First-principles data

r²SCAN run on Ti₃RhN (space group Pm-3m, cubic) finished: Ti 3d PDOS per atom integrated over occupied states = 2.7, centroid of the occupied Ti 3d PDOS (EF = 0) = -2.06 eV, Rh 4d PDOS per atom integrated over occupied states = 8.3, centroid of the occupied Rh 4d PDOS (EF = 0) = -2.50 eV, N 2p PDOS per atom integrated over occupied states = 4.2, centroid of the occupied N 2p PDOS (EF = 0) = -5.45 eV
r²SCAN run on SrScOsO₆ (space group P312, trigonal) finished: Sc 3d PDOS per atom integrated over occupied states = 1.2, centroid of the occupied Sc 3d PDOS (E_VBM = 0) = -3.97 eV, Os 5d PDOS per atom integrated over occupied states = 4.8, centroid of the occupied Os 5d PDOS (E_VBM = 0) = -6.44 eV, O 2p PDOS per atom integrated over occupied states = 4.9, centroid of the occupied O 2p PDOS (E_VBM = 0) = -3.57 eV
r²SCAN run on Ca2NiAuN (space group P4/mmm) finished: Ni 3d PDOS per atom integrated over occupied states = 8.7, centroid of the occupied Ni 3d PDOS (EF = 0) = -2.19 eV, Au 5d PDOS per atom integrated over occupied states = 9.9, centroid of the occupied Au 5d PDOS (EF = 0) = -4.92 eV, N 2p PDOS per atom integrated over occupied states = 4.6, centroid of the occupied N 2p PDOS (EF = 0) = -4.04 eV
r2SCAN+rVV10 run on Rb4Ru2OCl10 (space group I4/mmm) finished: Rb 4p PDOS per atom integrated over occupied states = 6.0, centroid of the occupied Rb 4p PDOS (E_VBM = 0) = -9.22 eV, Ru 4d PDOS per atom integrated over occupied states = 6.3, centroid of the occupied Ru 4d PDOS (E_VBM = 0) = -2.69 eV, O 2p PDOS per atom integrated over occupied states = 4.5, centroid of the occupied O 2p PDOS (E_VBM = 0) = -6.05 eV